First-principles data

Pd7InGa2 in I4/mmm by r2SCAN -> ε_2 at 3 eV excluding the intraband (Drude) term 11, ε_2 at 5 eV excluding the intraband (Drude) term 5.3
Cs2PbZnO4 in I-4 by r2SCAN -> mean atoms-in-molecules (AIM) charge on Cs 0.84 e, mean atoms-in-molecules (AIM) charge on Pb 1.86 e, mean atoms-in-molecules (AIM) charge on Zn 1.31 e, mean atoms-in-molecules (AIM) charge on O -1.21 e
BeHgS3Zn (100) in Imm2, thickness t = 3.7 Å by PBEsol -> calculated E_gap 1.8 eV
Na5Sr3 in P4/mmm by r2SCAN -> ε_2 at 0.5 eV excluding the intraband (Drude) term 45, ε_2 at 0.75 eV excluding the intraband (Drude) term 25, ε_2 at 1 eV excluding the intraband (Drude) term 12, ε_2 at 1.25 eV excluding the intraband (Drude) term 8.8, ε_2 at 1.5 eV excluding the intraband (Drude) term 4.5, ε_2 at 2 eV excluding the intraband (Drude) term 1.8
F6K2U in P-62m by r2SCAN+U and HSE06 -> ε_inf 2.28, ionic permittivity 6.16, refraction index 1.51, linear birefringence 0.054, normal-incidence reflectance below the band gap 0.041, electronic dipole polarizability 9.87 Å³ per formula unit [experimental value: F6K2U (phase not stated): refractive index = 1.512 (at 589 nm, greatest principal value)]
RhRu2 in R32 by r2SCAN -> intrinsic resistivity at 300 K 11 micro-ohm cm
Br5CsPu2 in Immm by r2SCAN+rVV10 -> formation energy per atom -1.9 eV per atom
HgPb2Sn3Te6 in P-1, neutral vacancy on the Te sublattice (next to 2 Hg, 1 Pb and 3 Sn), supercell of 36 atoms by MS-PBEl -> mean density of states in a window of roughly ±0.4 eV centred on E_F 0.309 states/eV per atom